Calculated properties

Task: estimate the r2SCAN+U result for Pb3Zn3W2O12 (Ia-3d, cubic).
Answer: cell volume (Z = 8) 2146 Å³

Task: estimate the GFN1-xTB (tight binding) result for ZrTi3O8 (P2/m).
Answer: volume of the unit cell 118.7 Å³ and number of atoms in the cell 12